DFT results

Within DFT (LDA), orthorhombic hafnium chromium silicide HfCrSi [Pnma, No. 62] is found to have a unit-cell volume of 172.4 Å³ and a number of atoms in the cell of 12.